We ran r2SCAN+rVV10 on NiScAlS4 (nickel scandium aluminum sulfide) (P2/m) and found that its net magnetic moment is 0.00 μB/formula unit. We ran r2SCAN+rVV10 on C26H28CoN6O8 (P-1) and found that its total magnetic moment is 3.00 μB per formula unit. When Pt2Co2SiGe (P-6m2) is calculated with r²SCAN (remark: another spin order may be lower), the net magnetic moment per formula unit is 2.98 μB. We ran r²SCAN on (S8)3(AsI3) (R3m) and found that its net magnetic moment is 0.00 μB per formula unit. When intermetallic FePt3Mg2 (P4/mmm) is calculated with SOGGA (remark: another spin order may be lower), the total spin moment is 3.61 μB per formula unit. We ran r²SCAN on intermetallic RbGa3 (I-4m2) and found that its magnetic moment is 0.00 μB/formula unit. We ran AM05 on Mn3InN (manganese indium nitride) (Pm-3m) and found that its net magnetic moment is 3.28 μB/formula unit. We ran r²SCAN on NiP2Se7 (C2) and found that its magnetic moment is 0.00 μB/formula unit. When Li8Ca3ZnF16 (lithium calcium zinc fluoride) (P4/nmm) is calculated with r²SCAN, the net moment is 0.00 μB per formula unit. When intermetallic FeNi2 (I4/mmm) is calculated with PBEsol, the total magnetic moment is 3.72 μB per formula unit. We ran PW91 on intermetallic RhCo (Pm-3m) and found that its net magnetic moment per formula unit is 3.09 μB. When intermetallic Sc5Co4Cu (P4/mmm) is calculated with r²SCAN, the magnetic moment is 1.46 μB/formula unit. When Ce2S2Te (P-3m1) is calculated with PBEsol (remark: other calculations of this phase find no net moment), the net magnetic moment is 2.0 μB/formula unit. When Li2Pd3O7 (lithium palladium oxide) (P-3c1) is calculated with r²SCAN, the total spin moment per formula unit is 0.00 μB. When H4Pb2CuO4Br2 (P4mm) is calculated with r²SCAN (remark: another spin order may be lower), the net magnetic moment is 1.00 μB/formula unit. When MnCO3 (P2/c) is calculated with HSE06 (remark: not the ground state), the total magnetic moment per formula unit is 5.0 μB. We ran r²SCAN on In4SiF8 (P-1) and found that its total magnetic moment is 0.00 μB per formula unit. We ran revTPSS on intermetallic Ni4Co (I4/m) and found that its magnetic moment per formula unit is 4.26 μB. When Mo2S3 (molybdenum sulfide) (P21/m) is calculated with HSE06, the total spin moment is 0.2 μB/formula unit. When Sc2Rh5GaB2 (scandium rhodium gallium boride) (P4/mbm) is calculated with r²SCAN, the total magnetic moment per formula unit is 0.00 μB. We ran r²SCAN on Cs2InAlH6 (cesium indium aluminum hydride) (C2/m) and found that its total magnetic moment is 0.00 μB/formula unit. When LuCsI2Cl2 (P2/c) is calculated with r2SCAN+rVV10, the total spin moment per formula unit is 0.00 μB. We ran r²SCAN on intermetallic Ag2Sn (Pnma) and found that its net magnetic moment per formula unit is 0.00 μB. We ran r2SCAN+rVV10 on BaSeF (Cmce) and found that its total spin moment is 0.00 μB/formula unit.